[r2SCAN] Li2CuO2 (space group C2/m): energy separation to the next valence band of the same spin = 0.08 eV
[r2SCAN] BaV2O6 (space group C222): calculated minimum direct band gap = 3.20 eV
[r2SCAN] La2ScRh4Sn3 (space group P-4m2): La 5d contribution to N(E_F) in states per eV per La atom = 0.89, La 4f contribution to N(E_F) in states per eV per La atom = 0.093, Sc 3d contribution to N(E_F) in states per eV per Sc atom = 0.75, Rh 4d contribution to N(E_F) in states per eV per Rh atom = 0.47, Sn 5s contribution to N(E_F) in states per eV per Sn atom = 0.039, Sn 5p contribution to N(E_F) in states per eV per Sn atom = 0.49
[PBEsol] GdNiPb2 (space group P4/nmm), with the lattice vectors of GdNiSb2: average nearest-neighbor distance = 2.824 Å, average distance from the Pb site to its first coordination shell = 3.024 Å
[r2SCAN] SnGe4Se5 (space group Immm): largest Se–ligand distance in the first coordination shell = 2.961 Å
[r2SCAN] BaPd2F11 (space group I4/mcm): formation enthalpy = -1.94 eV per atom
[r²SCAN+SOC] Ba2SiN2 (space group Cmce), hole carriers (remark: The undoped crystal's own electrons and holes change the coefficient by 10 μV/K or more up to 10²⁰ per cm³ at 300 K, up to 10²⁰ at 600 K and up to 10²¹ at 900 K, and the second set's often at heavier doping and lower temperature too. Those values, of which some even have their sign reversed, hang on the overlap, and on giving electrons and holes the same relaxation time. r2SCAN can close a real gap): thermopower at 600 K for a doping level of 1e+18 cm⁻³ = -4 uV/K, thermopower at 600 K for a doping level of 1e+19 cm⁻³ = -1 uV/K, thermopower at 600 K for a doping level of 1e+20 cm⁻³ = 25 uV/K, thermopower at 600 K for a doping level of 1e+21 cm⁻³ = 27 uV/K
[HSE06] zinc-blende GaSb (space group F-43m): calculated band gap = 0.87 eV [measured: band gap 0.73 eV (zinc blende, 300 K, direct)]
[r²SCAN+U] KTlCu2F6 (space group I422): calculated band gap = 2.09 eV
[r2SCAN] Ca2Pt3Sb (space group R-3m): K_0 = 123 GPa
[r2SCAN] BiIrS2 (space group R-3m): N(E_F) = 0.16 per eV per atom
[r²SCAN+rVV10 with HSE06 band edges] Mg3ZnTe4 (space group P-43m), Al replacing Mg, growth conditions giving the lowest defect formation energy (remark: further charges may be stable): ΔE_f(q = +1) with the Fermi energy at the VBM = -1.36 eV, ΔE_f(q = -1) with the Fermi energy at the VBM = 3.83 eV